Computed values

We ran MACE-MPA-0 (machine-learned potential) on Ru4Cu4V in I4/mmm and found that its unit cell volume (18 atoms) is 232.3 Å³.